{"compound": "CdHg2SSeTe", "space_group": "Imm2, no. 44", "method": "LDA", "remark": "doubtful: it includes the strain energy of another functional's geometry", "energy of mixing from Cd3SSeTe and Hg3SSeTe in the Imm2 structure [meV/atom]": -15.3}